Simulation summary

crystal & symmetry & functional & remark & result \\
\hline
bismuth phosphate & I41/a & GGA-PBEsol & - & unit cell volume (24 atoms) 280.4 Å³ \\
PbY2Te4 & Pnma & HSE & - & unit cell volume (28 atoms) 957.6 Å³ \\
Ag4HgGe2Te7 & Cc & MACE-MPA-0+D3(BJ) (machine-learned potential) & - & unit cell volume (Z = 4) 1742 Å³ \\
Ti2NbN3 & Immm & MS-B86bl & - & unit cell volume (12 atoms) 119.8 Å³ \\
Pt5Ge & C2/m & r²SCAN & - & unit cell volume 367.7 Å³; number of atoms in the cell 24 \\
K4BiPu3S8 & R-3m & r2SCAN+rVV10 & - & unit cell volume (hexagonal axes, Z = 3) 1286 Å³ \\
MgCoO2 & P4/mmm & GGA-PBEsol & not the ground state & unit cell volume (Z = 1) 36.39 Å³; volume per atom 9.098 Å³ \\
La438 & I4/mmm & GGA-PBE & - & unit cell volume 414.7 Å³; number of formula units Z 2 \\
Cu3Zr2TiN6 & C2/m & HSE & - & unit cell volume 264.5 Å³; number of atoms in the cell 24; volume per atom 11.02 Å³ \\
Pt2Si & I4/mmm & r²SCAN & - & unit cell volume (6 atoms) 92.65 Å³; volume per atom 15.44 Å³ \\
ordered HfSe0.5Te1.5 & P-3m1 & optPBE-vdW & - & unit cell volume (12 atoms) 369.3 Å³ \\
strontium tetrasulfide & P2/m & r2SCAN+rVV10 & - & unit cell volume 121.5 Å³; number of formula units Z 1 \\